DFT results

r2SCAN+rVV10 gives Ge$_{2}$P$_{2}$S$_{6}$ (Pc, monoclinic) a C$_{44}$ of 16.0 GPa, a C$_{55}$ of 14.9 GPa, a C$_{66}$ of 11.0 GPa, a C$_{15}$ of -3.1 GPa, a C$_{25}$ of -1.3 GPa and a C$_{35}$ of -10.6 GPa.
r2SCAN meta-GGA predicts that Rb2Bi2(SeO3)3F2 (Cm) has a formation enthalpy of -1.51 eV per atom.
r2SCAN meta-GGA predicts that BiMgO$_{3}$ (P2$_{1}$/c, monoclinic) has a C$_{11}$ of 230 GPa, a C$_{12}$ of 107 GPa, a C$_{13}$ of 80.4 GPa, a C$_{22}$ of 262 GPa, a C$_{23}$ of 89.6 GPa and a C$_{33}$ of 221 GPa.
PET-OMat-S (machine-learned potential) gives SrRuCoO$_{6}$ (P-31m, trigonal) an atomic volume of 13.4 Å3/atom.